At the DFT (r2SCAN) level, tetragonal Zn2OS [I-42d] shows a volume of 15.3 Å³/atom. According to RPBE, a (10-12) slab of trigonal Sc3Sb2S [P-3m1] has an adsorption energy of H2O by RPBE of -0.50 eV. At the DFT (r2SCAN) level, orthorhombic SrPtAl [Pbcm] shows an absorption of a small sphere in water (400 to 700 nm) of 16 μm²/μm³ and an absorption of a small sphere in water (700 to 1350 nm) of 6.4 μm²/μm³. According to DFT (r2SCAN), a (021) slab of monoclinic PdV2O6 [C2/c] has a surface energy of 0.42 J/m2.